First-principles data

formula	symmetry	functional	remark	result
YbSiBr6	No. 162	r²SCAN+rVV10	-	volume of the unit cell 540.0 Å³; number of formula units Z 2
ordered In0.125Ga0.5Al0.375As	No. 6	PET-OMat-S (machine-learned potential)	-	volume of the unit cell 390.3 Å³; number of atoms in the cell 16
MgAs4O8	P-1	HSE06	doubtful: it relaxed to a cell whose proportions differ from the given one's by over 8%	volume of the unit cell (Z = 1) 210.0 Å³; volume per atom 16.15 Å³
Hf2ZrIn	P4/mmm	r²SCAN	-	volume of the unit cell (4 atoms) 87.00 Å³
Mg2Ag6Ga3	No. 2	r²SCAN	-	volume of the unit cell 194.0 Å³; number of formula units Z 1
Ca2HgH6	I4/mmm	r²SCAN	-	volume of the unit cell 204.8 Å³; number of atoms in the cell 18; volume per atom 11.38 Å³
dihafnium sulfide	No. 194	PBEsol	-	volume of the unit cell 113.1 Å³; number of formula units Z 2; volume per atom 18.85 Å³
ScTaRu2	No. 225	PBEsol	-	volume of the unit cell 248.5 Å³; number of atoms in the cell 16; volume per atom 15.53 Å³
SrNiCuSi	No. 160	SCAN	-	volume of the unit cell (hexagonal axes) 224.5 Å³; number of formula units Z 3
AgCo	No. 187	PBEsol	-	volume of the unit cell (2 atoms) 27.48 Å³; volume per atom 13.74 Å³
Si5As6O25	P-1	r²SCAN	-	volume of the unit cell 477.7 Å³; number of formula units Z 1
Hf9Ta3In10	C2/m	SevenNet-0 (machine-learned potential)	-	volume of the unit cell (44 atoms) 974.4 Å³
CdZn2S2Se	No. 160	Stillinger-Weber (force field)	-	volume of the unit cell (hexagonal axes) 400.3 Å³; number of formula units Z 3
LaTi2Al20	No. 227	r²SCAN	-	volume of the unit cell 3146 Å³; number of atoms in the cell 184
ScHf3C2O2	No. 156	MACE-MPA-0 (machine-learned potential)	-	volume of the unit cell 99.35 Å³; number of formula units Z 1
In2S3	R-3c	r²SCAN	-	volume of the unit cell (hexagonal axes, 30 atoms) 669.0 Å³
Rb3W2O8	No. 12	r²SCAN	-	volume of the unit cell 495.8 Å³; number of atoms in the cell 26
ThCuPO	No. 129	r²SCAN	-	volume of the unit cell 125.8 Å³; number of formula units Z 2; volume per atom 15.72 Å³
tantalum metal	No. 229	OFR2	-	volume of the unit cell 35.46 Å³; number of atoms in the cell 2; volume per atom 17.73 Å³
Ca3Y2Sb4	I4/mmm	r²SCAN	-	volume of the unit cell (Z = 2) 615.4 Å³
copper chromium disulfide	No. 160	PBEsol	-	volume of the unit cell (hexagonal axes) 188.2 Å³; number of atoms in the cell 12; volume per atom 15.68 Å³
Rb2CdICl3	Immm	PBEsol	-	volume of the unit cell (14 atoms) 494.1 Å³
Ba3La	I4/mmm	rMS-RPBEl	-	volume of the unit cell 454.9 Å³; number of formula units Z 2
In3P2As	Imm2	PW91	-	volume of the unit cell (Z = 2) 334.3 Å³
Cu2Co	P-3m1	optPBE-vdW	-	volume of the unit cell 70.95 Å³; number of atoms in the cell 6
Zn2HfSiO6	No. 146	MACE-MPA-0 (machine-learned potential)	-	volume of the unit cell (hexagonal axes) 307.7 Å³; number of atoms in the cell 30
CaCuH3	No. 221	r²SCAN	-	volume of the unit cell (Z = 1) 46.40 Å³
Hg3Be2S5	R3m	r²SCAN	-	volume of the unit cell (hexagonal axes, 30 atoms) 630.7 Å³
BaCaZr2O6	P4/mmm	PBEsol	-	volume of the unit cell 141.7 Å³; number of formula units Z 1
CaNd3Te4	No. 166	r²SCAN	-	volume of the unit cell (hexagonal axes, 24 atoms) 772.3 Å³
HfTa2Si2	P4/mbm	HSE06	-	volume of the unit cell 162.1 Å³; number of formula units Z 2; volume per atom 16.21 Å³
beta-titanium	-	LDA	-	volume of the unit cell (2 atoms) 31.70 Å³